crystal, space group, system, theory, remark, result
ScAuCd, P4/mmm, -, PBEsol, -, D(E) averaged from about 0.4 eV below to about 0.4 eV above EF 0.531 states/eV per atom
goethite (iron oxyhydroxide), Pnma, -, r2SCAN+rVV10, -, "phonon mean-free-path at a normalised accumulated thermal conductivity of 0.5 at 300 K (Peierls–Boltzmann equation, r²SCAN) 46.0 nm; Γ_4ph/Γ_total of heat-carrying phonons at 300 K (r2SCAN, BTE) 4.5 %"
IrRuMg₄Si₂, P-6m2, 99Ru Mössbauer resonance, r2SCAN, -, Ru Mössbauer isomer shift with respect to ruthenium metal -0.18 mm/s; Mössbauer quadrupole coupling of ruthenium -0.76 mm/s; ruthenium electric field gradient (Vzz) -9.75 ×10²¹ V/m²; (Vxx − Vyy)/Vzz at the Ru site 0.00
LaMg2Au2Ge2, R-3m, -, r2SCAN, -, mean atomic volume 20 Å3/atom
film of SnS₂(0001) on Al₅C₃N(0001), -, -, r2SCAN+rVV10, -, ideal work of separation (W_sep) 0.463 J/m2; shortest distance across the interface 2.59 angstrom; interface dipole potential step ΔV 1.35 eV
tetragonal HfO₂(100)/Lu₂O₃(110) heterojunction, -, -, r2SCAN+rVV10 with HSE06 band edges, -, hole barrier from HfO₂ into Lu₂O₃ 0.111 eV; electron barrier from Lu₂O₃ into HfO₂ 0.700 eV
PtLa₂CaBa, P4/mmm, -, r2SCAN, -, Bader partial charge averaged over Ba sites 0.58 e; Bader partial charge averaged over Ca sites 1.21 e; Bader partial charge averaged over La sites 0.41 e; Bader partial charge averaged over Pt sites -2.62 e
InZn₂RhSc₄, R-3m, -, r2SCAN, "metallic, and in good metals electrons carry most of the heat", bulk modulus divided by modulus of rigidity 2.13; longitudinal speed of sound 5.07 km s⁻¹; transverse sound velocity 2.73 km s⁻¹; average acoustic velocity 3.04 km s⁻¹; Debye temperature (ΘD) 340 K; minimal lattice thermal conductivity (k_min) 0.82 W m⁻¹ K⁻¹
"a-SiO₂/largely crystalline HfO₂ stack with a dipole layer of TaO_x, 3.6×10¹⁴ cations cm⁻²", -, -, r2SCAN, a learned potential made the glass; this method failed its lab check, ΔVth -0.264 V; thickness increment Δt 1.683 angstrom; (E − E_crystalline oxide) per cation 0.215 eV
Ni₅Ag₂, I4/mmm, -, MACE-MPA-0 (machine-learned potential), -, softest optical mode frequency at q = 0 (negative if unstable) 67.55 cm^-1
LaIr4In6, I-42m, -, r2SCAN, -, elastic shear modulus 37.2 GPa; E-modulus 101 GPa; Poisson ratio 0.36; calculated density 11 g/cm3; bulk modulus 121 GPa; AU 0.14
GaAlO3, R32, -, r2SCAN, -, E_hull 20 meV per atom; crystal binding energy relative to isolated atoms 5.67 eV/atom; calculated density 5.30 g/cm3
GaTi₅BaN₂, P-1, -, r2SCAN, -, mean atomic volume 18 Å3/atom
GaIn₂Mg₈, Immm, -, r2SCAN, -, density of electronic states at εF 0.31 per eV per atom
Bi(0001) on Mo5Si3(101) (W5Si3 structure), -, -, r2SCAN+rVV10, -, separation work 1.79 J/m2; work of adhesion (limited to the metal's work of cohesion) 0.62 J/m2; equilibrium wetting angle θeq 0 deg; interlayer distance at the interface 1.84 angstrom
yttrium niobate, I4₁/amd, at 300 K, r2SCAN, -, wavenumber below which modes carry 50% of the heat in a polycrystal with 100 nm grains 97 cm^-1; wavenumber below which modes carry 90% of the heat in a polycrystal with 100 nm grains 271 cm^-1
VTa₂Ca₂O₈, C2/c, -, r2SCAN+U, -, conduction-band effective mass 5.30 mₑ
NbCuBi₂O₆, P2₁/c, -, r2SCAN, -, effective mass of electrons at an angle of 18° to the crystallographic c axis 0.56 mₑ; electron effective mass along the b axis 0.62 mₑ; electron effective mass at 18° from the normal to the bc plane 1.6 mₑ
In₃AgY, I4mm, -, r2SCAN, -, free-carrier plasma frequency 3.86 eV; RMS Fermi velocity 8.36 ×10⁵ m/s; ρ·λ 29.7 ×10⁻¹⁶ Ω m²; minimum plasma energy ħω_p 2.46 eV; largest intraband plasma frequency 4.40 eV; ρλ product along the best axis 23.6 ×10⁻¹⁶ Ω m²
Ga₃MgBa, I-4m2, -, r2SCAN+rVV10, -, D(E) averaged from about 0.2 eV below to about 0.2 eV above EF 0.338 states/eV per atom
LuTa4Re3Os2, P4/mmm, -, r2SCAN, -, calculated E_gap 0.0 eV
FePt3Ga, C2/c, "(010) surface, 21.7 Å film", HSE06, -, work function 5.1 eV
InAg₃, C2/m, "Pb_{In}, 1 in 8", r2SCAN, -, a-axis length 5.931 angstrom; unit-cell parameter b 5.928 angstrom; cell parameter along the c axis 8.939 angstrom; average distance from the impurity site to the 12 nearest atoms 3.024 angstrom; volume change per atom 1.220 %
R-3m KNdTe2(0001) on P-6m2 InSe(0001), -, -, r2SCAN+rVV10, -, ideal work of separation (W_sep) 0.20 J/m2; shortest distance across the interface 3.18 angstrom; interface dipole potential step ΔV -1.80 eV
SnIn₃Au₄Ba₂, P-4m2, -, r2SCAN, -, unscreened Drude plasma energy 4.19 eV; lowest principal unscreened plasma frequency 2.63 eV; energy of the lowest plasmon mode 10.12 eV; quasi-static Q_LSPR (−ε1/ε2) at 633 nm 0.78; solar-weighted absorptance of an optically thick sample 34 %; visible transmittance T_vis at a film thickness of 10 nm 30 %
RuPS, P2₁/c, -, r2SCAN, -, phonon cutoff frequency 481 cm^-1; ⟨ωph⟩ 309 cm^-1; θD (from mean phonon frequency) 593 K; width of the largest phonon bandgap 0 cm^-1; zero-point energy 57.5 meV per atom; cV(298 K) 0.376 J g⁻¹ K⁻¹
ZnFe5O8, I-4m2, -, HSE06, -, maximum absolute site-projected moment within Fe spheres 4.05 Bohr magnetons; maximum absolute site-projected moment within O spheres 0.30 Bohr magnetons
Ru₂FeRbO₈, C2/m, -, r2SCAN+U shifted to the HSE06 gap, -, "calculated onset–gap separation (E_onset − E_gap) 0.10 eV; E_onset (direct absorption, α = 10/μm) 2.36 eV; direct optical absorption coefficient α at λ = 589 nm 5.2 per μm; limiting efficiency of a 0.5-micrometre-thick solar cell based on the direct absorption spectrum 23.6 %"
film of Cu₂GeTe₃(101) on GaS(0001), -, -, r2SCAN+rVV10, -, shortest distance across the interface 2.33 angstrom; interface dipole potential step ΔV 0.154 eV
CrLaO₄Cl, C2/m, -, r2SCAN, -, n(Cl 3p) per atom summed over filled states 5.4; normalized first moment of the occupied Cl 3p projected density of states about the VBM -0.89 eV; n(O 2p) per atom summed over filled states 4.6; normalized first moment of the occupied O 2p projected density of states about the VBM -2.87 eV
GST, Cm, negative charge carriers (e⁻), HSE06+SOC, -, peak thermoelectric power factor per relaxation time at 300 K 10 ×10¹⁰ W/(m K² s); peak thermoelectric power factor per relaxation time at 600 K 29 ×10¹⁰ W/(m K² s); peak thermoelectric power factor per relaxation time at 900 K 44 ×10¹⁰ W/(m K² s)
ZnBeGe₂As₄, I-4, +4.5% shear strain between [100] and [001], PBEsol, -, softest optical mode frequency at q = 0 (negative if unstable) 80.09 cm^-1